Computed values

Q: What does r2SCAN+rVV10 give for CsGeAt3 in R3m?
A: The conduction-band density-of-states effective mass is 0.48 m₀, the effective DOS Nc (T = 300 K) is 8.2e+18 per cm³, the spacing of the two lowest CBs is 0.28 eV, the hole effective mass mp* is 0.16 m₀, the density of states effective mass of holes is 0.18 m₀ and the effective density of states at the valence band edge at 300 K is 1.9e+18 per cm³.

Task: estimate the r²SCAN result for Ho4Si2O7S3 in I41/amd.
Answer: conduction-band density-of-states effective mass 1.5 m₀, effective DOS Nc (T = 300 K) 4.6e+19 per cm³, spacing of the two lowest CBs 0.21 eV, hole effective mass mp* 2.3 m₀, density of states effective mass of holes 1.7 m₀ and effective density of states at the valence band edge at 300 K 5.7e+19 per cm³

Task: estimate the r²SCAN result for Cs2Ba2(CO3)3 in I213.
Answer: conduction-band density-of-states effective mass 2.9 m₀, effective DOS Nc (T = 300 K) 1.3e+20 per cm³, spacing of the two lowest CBs 0.00 eV, hole effective mass mp* 9.6 m₀, density of states effective mass of holes 14 m₀ and effective density of states at the valence band edge at 300 K 1.3e+21 per cm³

Task: estimate the r²SCAN result for zinc manganese sulfide (ZnMnS2) in P3m1.
Answer: conduction-band density-of-states effective mass 4.7 m₀, effective DOS Nc (T = 300 K) 2.5e+20 per cm³, energy distance to the next-lowest conduction band with the same spin orientation 0.02 eV, hole effective mass mp* 3.2 m₀, density of states effective mass of holes 3.9 m₀ and effective density of states at the valence band edge at 300 K 1.9e+20 per cm³

Q: What does r2SCAN+rVV10 give for barium neptunium selenide (Ba2Np3Se8) in C2/m?
A: The conduction-band density-of-states effective mass is 22 m₀, the effective DOS Nc (T = 300 K) is 2.6e+21 per cm³, the energy distance to the next-lowest conduction band with the same spin orientation is 0.00 eV, the hole effective mass mp* is 13 m₀, the density of states effective mass of holes is 7.1 m₀ and the effective density of states at the valence band edge at 300 K is 4.7e+20 per cm³.

Q: What does r2SCAN+rVV10 give for Cs6H2ClF3 in C2/m?
A: The conduction-band density-of-states effective mass is 1.3 m₀, the effective DOS Nc (T = 300 K) is 3.9e+19 per cm³, the spacing of the two lowest CBs is 0.04 eV, the hole effective mass mp* is 19 m₀, the density of states effective mass of holes is 16 m₀ and the effective density of states at the valence band edge at 300 K is 1.6e+21 per cm³.

Task: estimate the r2SCAN+U result for calcium hafnium tungsten oxide (Ca2HfWO6) in P21/c.
Answer: conduction-band density-of-states effective mass 4.2 m₀, effective DOS Nc (T = 300 K) 2.2e+20 per cm³, energy distance to the next-lowest conduction band with the same spin orientation 0.00 eV, hole effective mass mp* 5.4 m₀, density of states effective mass of holes 10 m₀ and effective density of states at the valence band edge at 300 K 8e+20 per cm³

Task: estimate the r²SCAN result for SrGeP2 in I-42d.
Answer: conduction-band density-of-states effective mass 1.0 m₀, effective DOS Nc (T = 300 K) 2.7e+19 per cm³, spacing of the two lowest CBs 0.47 eV, hole effective mass mp* 0.39 m₀, density of states effective mass of holes 0.42 m₀ and effective density of states at the valence band edge at 300 K 6.7e+18 per cm³

Task: estimate the r2SCAN+rVV10 result for rubidium terbium thulium telluride (Rb3Tb2TmTe6) in C2/m.
Answer: conduction-band density-of-states effective mass 1.3 m₀, effective DOS Nc (T = 300 K) 3.8e+19 per cm³, spacing of the two lowest CBs 0.23 eV, hole effective mass mp* 0.52 m₀, density of states effective mass of holes 1.0 m₀ and effective density of states at the valence band edge at 300 K 2.7e+19 per cm³

Q: What does r²SCAN give for cesium calcium cadmium fluoride (Cs3CaCd2F9) in P-3m1?
A: The conduction-band density-of-states effective mass is 0.52 m₀, the effective DOS Nc (T = 300 K) is 9.5e+18 per cm³, the spacing of the two lowest CBs is 2.32 eV, the hole effective mass mp* is 2.8 m₀, the density of states effective mass of holes is 11 m₀ and the effective density of states at the valence band edge at 300 K is 9.6e+20 per cm³.

Q: What does r2SCAN+rVV10 give for rubidium sodium molybdenum sulfide (RbNaMoS4) in P21/m?
A: The conduction-band density-of-states effective mass is 1.2 m₀, the effective DOS Nc (T = 300 K) is 3.4e+19 per cm³, the spacing of the two lowest CBs is 0.39 eV, the hole effective mass mp* is 1.6 m₀, the density of states effective mass of holes is 3.8 m₀ and the effective density of states at the valence band edge at 300 K is 1.9e+20 per cm³.

Task: estimate the r2SCAN+rVV10 result for Cs2PtP2 in Cmcm.
Answer: conduction-band density-of-states effective mass 1.8 m₀, effective DOS Nc (T = 300 K) 6.1e+19 per cm³, spacing of the two lowest CBs 0.33 eV, hole effective mass mp* 0.76 m₀, density of states effective mass of holes 2.7 m₀ and effective density of states at the valence band edge at 300 K 1.1e+20 per cm³